Calculated properties

crystal	symmetry	method	result
orthorhombic Pu2HfH6	Immm, orthorhombic	r2SCAN meta-GGA	cell volume V (18 atoms) 199.8 Å³; volume per atom 11.10 Å³
hexagonal FeSe (iron(II) selenide)	P63mc, hexagonal	rev-vdW-DF2	cell volume (Z = 2) 64.63 Å³
monoclinic ordered Mg0.375Zn0.625S	Pm, monoclinic	DFT-LDA	cell volume 317.5 Å³; number of atoms in the cell 16
rhombohedral BaPtGa2	R-3m, rhombohedral	PET-OMat-S (machine-learned potential)	unit cell volume (hexagonal axes) 297.5 Å³; number of formula units Z 3
cubic Mg2Pt6C	Fm-3m, cubic	DFT (PBEsol)	volume of the conventional unit cell (Z = 4) 517.1 Å³
cubic ZrRhCuIn	F-43m, cubic	PET-OMAD-S (machine-learned potential)	unit cell volume 262.1 Å³; number of atoms in the cell 16
cobalt triantimonide skutterudite	-	vdW-DF2	conventional cell volume 848.3 Å³; number of formula units Z 8
trigonal Rb2LiCrBr6	P-3m1, trigonal	r2SCAN meta-GGA	unit cell volume (Z = 1) 303.7 Å³; volume per atom 30.37 Å³
orthorhombic Ag2InF5	Cmcm, orthorhombic	SevenNet-0 (machine-learned potential)	conventional cell volume 594.8 Å³; number of formula units Z 4
InGaSe2	P63mc	PBE+D3	cell volume V 220.0 Å³; number of formula units Z 2
orthorhombic HfAuZn4	Cmmm, orthorhombic	PET-OMAD-S (machine-learned potential)	conventional cell volume 185.4 Å³; number of atoms in the cell 12; volume per atom 15.45 Å³
cubic Th4CN3	Pm-3m, cubic	r2SCAN meta-GGA	volume of the unit cell 142.6 Å³; number of formula units Z 1